Calculated properties

CuZn3Al12 [P4/mmm] by r2SCAN → wavelength of the dip in R(λ) 670 nm, reflectivity at the dip 76 %
NdRuAsO [P4/nmm], conduction electrons by HSE06 → Seebeck coefficient at 600 K and a carrier concentration of 1e+18 cm⁻³ 2 μV K⁻¹, Seebeck coefficient at 600 K and a carrier concentration of 1e+19 cm⁻³ 3 μV K⁻¹, Seebeck coefficient at 600 K and a carrier concentration of 1e+20 cm⁻³ 3 μV K⁻¹, Seebeck coefficient at 600 K and a carrier concentration of 1e+21 cm⁻³ 5 μV K⁻¹
Mg6NiCrO8 [P4/mmm] by r²SCAN+U → electron eff. mass (ab plane) 1.1 m₀
W2MoGa2 [P4/mbm] by r2SCAN → atomic volume 15.1 Å³/atom
Ti$_{4}$MoCu$_{3}$ [P4/mmm], -2.4% uniaxial strain along [100] by PBEsol+DMFT → maximum PM-phase persistent d-shell moment 0.599 μ_B, maximum short-time (τ = 0) d-shell moment 1.750 μ_B, QP mass enhancement 1.438
CaBi2O4 [C2/m] by r²SCAN+rVV10 → energy spacing of the two uppermost valence bands 0.19 eV
AgAl$_{3}$As$_{2}$Se$_{2}$ [P$\bar{4}$m2], Va$_{\mathrm{Se}}$ by r²SCAN with HSE06 band edges → zero-phonon line (ZPL) for hole capture at q = -1 1.17 eV, lattice relaxation energy for hole capture by the -1 charge state 0.21 eV, average vibrational quantum for hole capture by a center of charge -1 30 meV, Huang–Rhys factor (lower bound) for hole capture in the -1 charge state 7.2, classical activation barrier to radiationless hole capture at a centre of charge -1 1.08 eV, emission peak energy for radiative hole capture in charge state -1 0.96 eV
Ti3V [Fm-3m] by r2SCAN → optical dielectric constant (real part, 633 nm) 2.5, optical dielectric constant (imaginary part, 633 nm) 11
SrAu$_{2}$ [Imma] by r2SCAN → ħω_p 4.7 eV, root-mean-square Fermi velocity 0.87 ×10⁶ m/s, logarithmic average phonon frequency ω$_{log}$ 6.2 meV, root-mean-square phonon energy ħω_2 weighted by electron–phonon coupling 8.0 meV, EPC constant λ × second moment of the phonon energy ⟨ω²⟩ 20 meV², λ-weighted median phonon energy 5.1 meV
KCrP$_{2}$Se$_{7}$ [C2] by r²SCAN+rVV10 → effective mass of electrons 1.90 m₀
Cd$_{5}$OS$_{4}$ [I$\bar{4}$m2], In$_{\mathrm{Cd}}$, site 4e at 0 0 0.22 by HSE06 → transition level ε(0/+) measured from the VBM 1.72 eV, donor ionization energy (0/+) 0.02 eV
CaMg$_{2}$Sb$_{2}$ (0001) [P$\bar{3}$m1] on top of Si$_{3}$Ge (110) [P$\bar{4}$m2] [diamond structure (100)] by r²SCAN+rVV10 → smallest cross-interface atomic separation 2.56 angstrom, interface dipole potential step ΔV -1.36 eV
La$_{3}$Ru$_{2}$Ag [P4/mmm] by r2SCAN → CIELAB lightness 79, a* value -1, CIELAB b* -1, CIE 1976 a,b chroma 2
YHf2N3 [P-3m1], +1% uniaxial strain along [0001] by LDA → DOS near E$_{F}$ (about ±0.2 eV) 0.256 states/eV per atom
β-MoB by r2SCAN → ρ$_{calc}$ 8.60 g/cc, decomposition energy (negative if stable) 11 meV/atom, E$_{coh}$ 6.41 eV/atom, total density of states (TDOS) at E$_{F}$ 0.44 per eV per atom; vs measured: density 8.4 g/cm³ (β)
SrAg$_{2}$Au$_{3}$ [P6/mmm] by r2SCAN → K$_{0}$ 92 GPa
Sc$_{8}$SiSe$_{4}$S$_{3}$ [R$\bar{3}$m] by r2SCAN → reflectivity for light of wavelength 450 nm 26 %, reflectivity for light of wavelength 550 nm 31 %, reflectivity for light of wavelength 633 nm 31 %, reflectivity for light of wavelength 650 nm 33 %
K$_{4}$WO$_{5}$ [I4] by PBEsol → static dielectric constant κ 7.9
Ba$_{4}$SrO$_{5}$ [I4/m], Pr$_{\mathrm{Sr}}$, in the growth that favours it most by r²SCAN with HSE06 band edges → charge-state +1 formation energy (E$_{F}$ at the VB maximum) -3.58 eV, charge-state 0 formation energy (E$_{F}$ at the VB maximum) -0.09 eV
BaSm$_{2}$PtO$_{5}$ [P4/mbm], F$_{\mathrm{O}}$, site 2b at 0 0 0.5, in the growth that favours it most by r²SCAN with HSE06 band edges → charge-state +1 formation energy (E$_{F}$ at the VB maximum) -0.99 eV, charge-state 0 formation energy (E$_{F}$ at the VB maximum) 1.96 eV, charge-state -1 formation energy (E$_{F}$ at the VB maximum) 5.79 eV
CaLaAgS3 [Cmcm] by r2SCAN → rigidity modulus 14.8 GPa, Young's modulus 40.3 GPa, Poisson's ratio 0.36, ρ$_{calc}$ 4.43 g/cc, modulus of hydrostatic compression 48.7 GPa, Ranganathan–Ostoja-Starzewski anisotropy index 11
Zr$_{2}$Ru$_{5}$GaSi$_{2}$ [P4/mbm] by r2SCAN → electronic DOS at the Fermi energy 0.34 per eV per atom
Cr$_{2}$Ti$_{3}$Nb(PO$_{4}$)$_{6}$ [P1] by r²SCAN+U → average Bader volume of Cr 12.2 Å³, average Bader volume of Ti 8.1 Å³, average Bader volume of Nb 9.1 Å³, average Bader volume of P 2.8 Å³, average Bader volume of O 15.6 Å³
TiZrSe$_{4}$ [P$\bar{3}$m1] by r²SCAN+D3(BJ) → E$_{f}$ -1.42 eV/atom